Within r2SCAN, Fe2YbSi2 in I4/mmm is found to have a volume per atom of 15.3 Å^3/atom.

Within r2SCAN+rVV10, GdZnI5 in P-1 is found to have a volume per atom of 40.3 Å^3/atom.